First-principles data

Task: estimate the r2SCAN+rVV10 result for Cs3Pa2S7 (space group Cmmm).
Answer: distance between the nearest protactinium and sulfur atoms 2.50 Å and distance between the nearest cesium and sulfur atoms 3.64 Å

Task: estimate the r²SCAN result for V₂RuIr₅ (space group Pbam).
Answer: distance between the nearest vanadium and iridium atoms 2.65 Å, distance between the nearest vanadium and ruthenium atoms 2.66 Å and nearest-neighbour spacing d(Ir–Ir) 2.69 Å

Q: What does r²SCAN give for Zr₃PdZn₈ (space group R3m)?
A: The nearest-neighbour spacing d(Zn–Zn) is 2.54 Å, the distance between the nearest zirconium and zinc atoms is 2.94 Å and the distance between the nearest palladium and zinc atoms is 2.96 Å.

Task: estimate the r2SCAN+U+rVV10 result for CoCl2 (space group I-43m).
Answer: distance between the nearest cobalt and chlorine atoms 2.28 Å

Task: estimate the r²SCAN result for HoCoGe (space group Pnma).
Answer: distance between the nearest cobalt and germanium atoms 2.47 Å and distance between the nearest holmium and cobalt atoms 2.85 Å

Q: What does r²SCAN give for Mn₂CrGeSe₆ (space group R3)?
A: The distance between the nearest chromium and selenium atoms is 2.53 Å, the distance between the nearest manganese and selenium atoms is 2.55 Å and the distance between the nearest germanium and selenium atoms is 2.63 Å.

Q: What does r²SCAN give for Sm3AgSiS7 (space group P63)?
A: The distance between the nearest silicon and sulfur atoms is 2.10 Å, the distance between the nearest silver and sulfur atoms is 2.43 Å and the distance between the nearest samarium and sulfur atoms is 2.83 Å.

Q: What does r2SCAN+rVV10 give for BaPoS3 (space group Pnma)?
A: The distance between the nearest polonium and sulfur atoms is 2.51 Å and the distance between the nearest barium and sulfur atoms is 3.22 Å.

Task: estimate the r²SCAN result for LaAu₂Al₂ (space group I4/mmm).
Answer: distance between the nearest gold and aluminum atoms 2.58 Å and distance between the nearest lanthanum and gold atoms 3.37 Å

Task: estimate the r2SCAN+rVV10 result for C₁₀H₁₂N₂O (space group P1̄).
Answer: distance between the nearest hydrogen and nitrogen atoms 1.04 Å, distance between the nearest carbon and hydrogen atoms 1.08 Å, distance between the nearest carbon and oxygen atoms 1.24 Å, distance between the nearest carbon and nitrogen atoms 1.29 Å and nearest-neighbour spacing d(C–C) 1.38 Å

Q: What does r²SCAN give for Ca2Rh3PtSn4 (space group P-4m2)?
A: The distance between the nearest rhodium and tin atoms is 2.59 Å, the distance between the nearest platinum and tin atoms is 2.65 Å and the distance between the nearest calcium and tin atoms is 3.36 Å.

Q: What does r²SCAN give for Sc₂Zn₁₆Ge (space group R3m)?
A: The nearest-neighbour spacing d(Zn–Zn) is 2.47 Å, the distance between the nearest zinc and germanium atoms is 2.53 Å, the distance between the nearest scandium and germanium atoms is 2.87 Å and the distance between the nearest scandium and zinc atoms is 3.01 Å.

Task: estimate the r²SCAN result for CaPd₅In₇ (space group Imm2).
Answer: distance between the nearest palladium and indium atoms 2.70 Å, nearest-neighbour spacing d(In–In) 2.92 Å and distance between the nearest calcium and indium atoms 3.14 Å

Q: What does r²SCAN give for Y₂Pt₂Sn (space group C2/c)?
A: The nearest-neighbour spacing d(Pt–Pt) is 2.63 Å, the distance between the nearest platinum and tin atoms is 2.74 Å and the distance between the nearest yttrium and platinum atoms is 2.94 Å.

Q: What does r²SCAN give for V₃Ir₃Pt₂ (space group Immm)?
A: The distance between the nearest vanadium and iridium atoms is 2.65 Å and the nearest-neighbour spacing d(Pt–Pt) is 2.68 Å.

Q: What does r²SCAN give for Y₃RhPt₂ZnIn₂ (space group Amm2)?
A: The distance between the nearest rhodium and zinc atoms is 2.60 Å, the distance between the nearest rhodium and indium atoms is 2.74 Å, the distance between the nearest platinum and zinc atoms is 2.83 Å, the distance between the nearest yttrium and rhodium atoms is 2.90 Å and the distance between the nearest yttrium and platinum atoms is 2.95 Å.